Computed values

Mg3AsP (P21/m, monoclinic); r²SCAN+rVV10; atomic volume: 24.4 Å³/atom
tetragonal zircon BiVO4; GW (G0W0 from r²SCAN); computed direct band gap: 4.15 eV; QP weight at the VBM: 0.77; quasi-particle pole strength at the conduction band bottom: 0.74; computed E_gap with SO coupling: 3.95 eV; computed minimum direct band gap with spin-orbit coupling: 3.95 eV
β-BaV2(P2O7)2, v_Ba⁰ center, Ba-rich conditions; r²SCAN+U; energy of formation: 8.08 eV
calcite-type InBO3 (R-3c, rhombohedral), F_O center; r²SCAN with HSE06 band edges (remark: further charges may be stable); no. of unpaired electrons for defect charge +1: 0.00; no. of unpaired electrons for defect charge 0: 1
Ca2Rh5SiB2 (P4/mbm); DFT-r2SCAN; EFG V_zz (B): -0.09 ×10²¹ V/m²; asymmetry parameter of the electric field gradient at B: 0.15; absolute value of the nuclear quadrupole coupling constant of boron: 0.089 MHz; highest-frequency B NQR line: 0.045 MHz
Sc4MgHf (P4/mmm, tetragonal); DFT-r2SCAN; atomic volume: 24.0 Å³/atom
In3SbTe2 (P-3m1, trigonal); DFT-PBEsol; atomic volume: 28.5 Å³/atom
MgTi4Fe2 (I4/mmm, tetragonal); DFT-r2SCAN; computed band gap: 0.00 eV